DFT results

Formula & Space group & Functional & Result \\
\hline
orthorhombic Li2SbBS4 & No. 31 & r²SCAN & volume of the unit cell 303.8 Å³; number of atoms in the cell 16; volume per atom 18.99 Å³ \\
hexagonal W6ZnSiTe6 & No. 174 & PBE & unit cell volume (14 atoms) 335.5 Å³ \\